{"formula": "Ti3SiN", "sg": "Cmcm", "xc": "DFT (r2SCAN)", "⟨q_Bader⟩(Ti) [e]": 1.26, "⟨q_Bader⟩(Si) [e]": -1.88, "⟨q_Bader⟩(N) [e]": -1.89}
{"formula": "SnAlLiS₄", "sg": "I4̄", "xc": "hybrid DFT (HSE06)", "remark": "without LO-TO splitting", "highest Γ-point phonon frequency [1/cm]": 451}
{"formula": "Cd₂HgSe₂S", "sg": "Cmc2₁", "xc": "r2SCAN+SOC", "remark": "The undoped crystal's own electrons and holes change the coefficient by 10 μV/K or more up to 10¹⁸ per cm³ at 600 K and up to 10¹⁹ at 900 K, and the second set's often at heavier doping and lower temperature too. Those values, of which some even have their sign reversed, hang on the gap, and on giving electrons and holes the same relaxation time. r2SCAN usually makes a gap too narrow. HSE06 gives these bands a gap of 1.11 eV", "ratio of electrical conductivity to relaxation time at 600 K without doping [×10¹⁸ per Ω m s]": 0.0079, "ratio of electrical conductivity to relaxation time at 900 K without doping [×10¹⁸ per Ω m s]": 0.11}
{"formula": "BeHg₃S₄", "sg": "R3m", "xc": "DFT (r2SCAN)", "calculated band gap Eg [eV]": 0.36}
{"formula": "BiCuCa", "sg": "F4̄3m", "xc": "SOGGA", "average volume per atom [Å³/atom]": 23.5}
{"formula": "PbGeTe4", "sg": "I422", "xc": "OFR2", "average volume per atom [Å³/atom]": 30.0}
{"formula": "NiBi₂YO₆", "sg": "R3", "xc": "r2SCAN+U", "calculated band gap Eg [eV]": 0.46}
{"formula": "Cu₄As", "sg": "I4/m", "xc": "DFT-PBEsol", "K0 [GPa]": 144}
{"formula": "B-Ta₂O₅", "expt.": "Ta2O5 (phase not stated): band gap 3.9 eV", "xc": "hybrid DFT (HSE06)", "calculated band gap Eg [eV]": 4.66}
{"formula": "In₂SrSe₄", "sg": "Fddd", "case": "magnesium substituting for indium (Mg_In), 32h position, fractional coordinates 0.09, 0.0, 0.95", "xc": "r2SCAN+rVV10 with HSE06 band edges", "remark": "further charges may be stable", "zero-phonon line (ZPL) for electron capture at q = 0 [eV]": 2.04, "relaxation energy for electron capture in charge state 0 [eV]": 0.41, "average phonon energy ⟨ħω⟩ for electron trapping at a defect of charge 0 [meV]": 21, "lower bound on the Huang–Rhys factor S for electron capture in charge state 0": 19.9, "classical barrier for electron capture by multiphonon emission at a center of charge 0 [eV]": 1.64, "luminescence band maximum for radiative capture of an electron by the defect with charge 0 [eV]": 1.63}
{"formula": "AuBi₃O₆", "sg": "P2/m", "xc": "DFT (r2SCAN)", "mass density [g/cm^3]": 9.87, "decomposition energy ΔEd (compound minus competing phases) [meV per atom]": 24, "cohesive energy Ec [eV per atom]": 3.75}
{"formula": "ZnRu₃Ta₂", "sg": "P4/mmm", "case": "neutral zinc vacancy (V_Zn), Zn-rich conditions", "xc": "DFT (r2SCAN)", "unrelaxed formation energy E_f [eV]": 2.06, "total moment difference (final − initial) [Bohr magnetons]": 0.0}
{"formula": "Al₂SeS₂", "sg": "I4₁md", "xc": "r2SCAN+rVV10 and r2SCAN", "vibrational frequency with the highest IR intensity [1/cm]": 370, "integrated IR intensity (strongest peak) [km/mol]": 1083, "ΣI_IR [km/mol]": 1954, "wavenumber of the highest-lying longitudinal polar phonon [1/cm]": 528}
{"formula": "BiIn₂", "sg": "I4/mmm", "xc": "r2SCAN+rVV10", "ωp [eV]": 8.65, "rms band velocity at the Fermi level [×10⁵ m/s]": 12.7, "ρλ [×10⁻¹⁶ Ω m²]": 8.68, "smallest principal plasma frequency [eV]": 8.25, "ħω_p (max) [eV]": 9.40, "ρλ along the most favorable axis [×10⁻¹⁶ Ω m²]": 7.54}
{"formula": "Sn6SiGe3", "sg": "Imm2", "xc": "r2SCAN+SOC", "DOS within ~0.2 eV of EF [states/eV per atom]": 0.068}
{"formula": "C10H6Cl3NO2S", "sg": "P-1", "xc": "hybrid DFT (HSE06)", "calculated Eg^dir [eV]": 2.13, "calculated band gap in the presence of spin-orbit coupling [eV]": 2.10}
{"formula": "BiScMg₂O₆", "sg": "R3", "case": "antimony substituting for bismuth (Sb_Bi), 1/4 substitution", "xc": "LC-ωPBE", "calculated largest energy gap near the Fermi level [eV]": 9.709, "calculated energy gap between occupied and unoccupied states [eV]": 9.709}
{"formula": "AlMnSr₂O₆", "sg": "Fm3̄m", "xc": "hybrid DFT (HSE06)", "calculated energy gap for one spin direction [eV]": 3.27}
{"formula": "Pu₂O₂S", "sg": "P3̄m1", "expt.": "density 9.95 g/cm³ (X-ray)", "xc": "DFT (r2SCAN)", "distance to the convex hull [meV per atom]": 0.0, "cohesive energy Ec [eV per atom]": 6.15, "mass density [g/cm^3]": 10.18, "formation energy E_f calculated with spin–orbit coupling (SOC) [eV per atom]": -3.088}
{"formula": "ZnCdCs₂F₆", "sg": "I4/mmm", "xc": "hybrid DFT (HSE06)", "lattice parameter a [angstrom]": 6.186, "cell length c [angstrom]": 8.748, "mass density [g/cm^3]": 5.531, "mean nearest-neighbor separation [angstrom]": 2.311}
{"formula": "CuNiHfSc", "sg": "F4̄3m", "xc": "DFT (r2SCAN)", "mean Bader atomic volume of scandium [Å3]": 10.7, "mean Bader atomic volume of hafnium [Å3]": 15.4, "mean Bader atomic volume of nickel [Å3]": 20.0, "mean Bader atomic volume of copper [Å3]": 18.8}
{"formula": "SnTi₂PbSrO₈", "sg": "Cm", "xc": "DFT-PBEsol", "lowest zone-center optical phonon frequency (negative if imaginary) [1/cm]": 60.64, "⟨ε∞⟩": 5.087, "orientationally averaged refractive index in the long-wavelength limit": 2.256}
{"formula": "C₉H₆AuClN₃PS₃", "sg": "P1̄", "case": "under 2 GPa pressure", "xc": "DFT (LDA)", "calculated minimum direct energy gap [eV]": 2.873}
{"formula": "SnIn₄MnS₈", "sg": "R3m", "case": "at 600 kelvin", "xc": "DFT (r2SCAN)", "ω at 50% κph accumulation (100 nm grains) [1/cm]": 36, "ω at 90% κph accumulation (100 nm grains) [1/cm]": 112}